Within r²SCAN+rVV10, SnP2H8Br6 [Fm-3m] is found to have a hull distance of 0.0 meV atom⁻¹, an E_coh of 2.64 eV atom⁻¹, a volumetric mass density of 3.36 g/cm^3 and a formation enthalpy with spin-orbit coupling of -0.394 eV atom⁻¹. InAu2SbSe4 [P1] was studied in r²SCAN+rVV10, where its hull distance equals 125 meV atom⁻¹, its E_coh equals 3.19 eV atom⁻¹, its volumetric mass density equals 6.98 g/cm^3 and its formation enthalpy with spin-orbit coupling equals -0.190 eV atom⁻¹. AgLiCsCl3 [Cmcm] was studied in r²SCAN+rVV10, where its hull distance equals 23 meV atom⁻¹, its E_coh equals 3.28 eV atom⁻¹ and its volumetric mass density equals 3.78 g/cm^3. Within r²SCAN+U, Cu2Fe3Sb(PO4)6 [P1] is found to have a hull distance of 40 meV atom⁻¹, a volumetric mass density of 3.75 g/cm^3 and a formation enthalpy with spin-orbit coupling of -2.043 eV atom⁻¹. Ba3WO6 [C2/m] was studied in DFT (r2SCAN), where its hull distance equals 30 meV atom⁻¹, its E_coh equals 6.02 eV atom⁻¹, its volumetric mass density equals 6.78 g/cm^3 and its formation enthalpy with spin-orbit coupling equals -2.904 eV atom⁻¹. Within DFT (r2SCAN), PtSi4P4 [P1] is found to have a hull distance of 79 meV atom⁻¹, an E_coh of 4.50 eV atom⁻¹, a volumetric mass density of 4.44 g/cm^3 and a formation enthalpy with spin-orbit coupling of -0.291 eV atom⁻¹. Within r²SCAN+U, Ru2Fe2Sr8O13 [C2/m] is found to have a hull distance of 73 meV atom⁻¹ and a volumetric mass density of 5.51 g/cm^3. Within r²SCAN+U, WCe3O6Cl3 [P6_3/m] is found to have a hull distance of 0.0 meV atom⁻¹ and a volumetric mass density of 6.48 g/cm^3. Within DFT (r2SCAN), Y2ZnO4 [Fd-3m] is found to have a hull distance of 196 meV atom⁻¹, an E_coh of 6.05 eV atom⁻¹ and a volumetric mass density of 5.13 g/cm^3. KNaMoF6 [P-31c] was studied in r²SCAN+U, where its hull distance equals 22 meV atom⁻¹ and its volumetric mass density equals 2.92 g/cm^3. C4H4O2 [P-1] was studied in r²SCAN+rVV10, where its hull distance equals 358 meV atom⁻¹, its E_coh equals 4.87 eV atom⁻¹ and its volumetric mass density equals 1.46 g/cm^3. Within DFT (r2SCAN), AgCO2 [P2_1/c] is found to have a hull distance of 186 meV atom⁻¹, an E_coh of 4.88 eV atom⁻¹ and a volumetric mass density of 5.19 g/cm^3. Gd2BO3F3 [P2_1/c] was studied in DFT (r2SCAN), where its hull distance equals 11 meV atom⁻¹, its E_coh equals 6.61 eV atom⁻¹ and its volumetric mass density equals 6.72 g/cm^3. Within r²SCAN+rVV10, C11H14ClN3O2S [P-1] is found to have a hull distance of 183 meV atom⁻¹, an E_coh of 4.69 eV atom⁻¹ and a volumetric mass density of 1.55 g/cm^3. C14H18N6 [P-1] was studied in r²SCAN+rVV10, where its hull distance equals 236 meV atom⁻¹, its E_coh equals 4.70 eV atom⁻¹ and its volumetric mass density equals 1.47 g/cm^3. Within r²SCAN+U, KNp6O18 [P1] is found to have a hull distance of 15 meV atom⁻¹ and a volumetric mass density of 6.44 g/cm^3. IrPbRbBr6 [P-31c] was studied in r²SCAN+rVV10, where its hull distance equals 88 meV atom⁻¹, its E_coh equals 3.17 eV atom⁻¹, its volumetric mass density equals 5.08 g/cm^3 and its formation enthalpy with spin-orbit coupling equals -0.867 eV atom⁻¹. Within r²SCAN+rVV10, ScTl4Br7 [C2/m] is found to have a hull distance of 50 meV atom⁻¹, an E_coh of 3.26 eV atom⁻¹, a volumetric mass density of 5.96 g/cm^3 and a formation enthalpy with spin-orbit coupling of -1.200 eV atom⁻¹. In the lab, Ta2FeO6 (Pbcn) shows a density of 7.95 g/cm³ (ferrotantalite, mineral). tantalite (Ta2FeO6) was studied in r²SCAN+U, where its hull distance equals 7 meV atom⁻¹, its volumetric mass density equals 8.16 g/cm^3 and its formation enthalpy with spin-orbit coupling equals -2.856 eV atom⁻¹. C12H14O7 [P2_1] was studied in r²SCAN+rVV10, where its hull distance equals 261 meV atom⁻¹, its E_coh equals 4.82 eV atom⁻¹ and its volumetric mass density equals 1.59 g/cm^3. Within r²SCAN+U, SrMo3O14P2 [P2_1/m] is found to have a hull distance of 1 meV atom⁻¹ and a volumetric mass density of 4.15 g/cm^3. Mg3CaGeN4 [Cm] was studied in DFT (r2SCAN), where its hull distance equals 47 meV atom⁻¹, its E_coh equals 4.22 eV atom⁻¹ and its volumetric mass density equals 3.49 g/cm^3. Within r²SCAN+rVV10, KNaZrS3 [C2/c] is found to have a hull distance of 57 meV atom⁻¹, an E_coh of 4.55 eV atom⁻¹ and a volumetric mass density of 2.66 g/cm^3. BaSI [C2/m] was studied in r²SCAN+rVV10, where its hull distance equals 47 meV atom⁻¹, its E_coh equals 4.12 eV atom⁻¹, its volumetric mass density equals 4.59 g/cm^3 and its formation enthalpy with spin-orbit coupling equals -1.859 eV atom⁻¹.